We ran r2SCAN on LiBaPuS₃ (Cmcm) and found that its calculated band-gap energy is 0.70 eV.
We ran r2SCAN+rVV10 with HSE06 band edges on hexagonal MoSe₂(0001) covered by face-centered cubic Pd(111) (remark: this method failed a lab check: a barrier's change between two metals on one substrate) and found that its Schottky barrier to the conduction band is 0.79 eV and its Schottky barrier to the valence band is 0.61 eV.
We ran r2SCAN + SOC on valence-band holes in HoAuSn (F4̄3m) (remark: The undoped crystal's own electrons and holes change the coefficient by 10 μV/K or more up to 10²⁰ per cm³ at 300 K, up to 10²⁰ at 600 K and up to 10²⁰ at 900 K, and the second set's often at heavier doping and lower temperature too. Those values, of which some even have their sign reversed, hang on the overlap, and on giving electrons and holes the same relaxation time. r2SCAN can close a real gap. In the DFT code and without spin-orbit coupling, HSE06 gives these bands a gap of 0.21 eV) and found that its highest power factor normalised by the relaxation time at room temperature is 3.7 ×10¹⁰ W/(m K² s), its highest power factor normalised by the relaxation time at 600 K is 11 ×10¹⁰ W/(m K² s) and its highest power factor normalised by the relaxation time at 900 K is 23 ×10¹⁰ W/(m K² s).
When Zr₂GeP₃ (P4̄m2) (same cell size and shape as Zr₂GeAs₃) is calculated with rSCAN, the average DOS within approximately ±0.2 eV of the Fermi level is 0.336 states/eV per atom.
We ran PBEsol on AlAs (P42/mnm) and found that its lowest q = 0 optical phonon frequency ν_opt (minus sign if imaginary) is 25.61 1/cm, its Tr(κL)/3 at room temperature is 22.84 W/m-K, its basal-plane (⊥ c) lattice thermal conductivity at room temperature is 19.46 W/m-K, its lattice contribution to the c-axis thermal conductivity at room temperature is 29.61 W/m-K and its κl,avg (300 K, no isotope scattering) is 22.84 W/m-K. In the lab, AlAs (F-43m) shows a thermal conductivity of 84 W/(m K) (bulk, approximate value) and a thermal conductivity of 0.91 W/(cm K). In the lab, AlAs (sphalerite, F-43m) shows a thermal conductivity of 84 W/(m K) (300 K).
We ran r2SCAN+rVV10 on NiB₃₁N₃₂ (C2) and found that its saturation magnetic polarisation Js is 0.00 T.
When Ba₂AgAu₃In₄ (P4̄m2) is calculated with r2SCAN, the occupation n_5s per In atom is 1.5, the occupied In 5s band centre relative to EF is -5.39 eV, the occupation n_5p per In atom is 2.4 and the occupied In 5p band centre relative to EF is -2.50 eV.
We ran r2SCAN on Li8TaO6 (P-1) and found that its electric field gradient Vzz at Ta is -10.3 ×10²¹ V/m², its η of the EFG at Ta is 0.41, its magnitude of the Ta quadrupole coupling constant is 788 MHz and its highest NQR transition frequency for Ta is 166 MHz.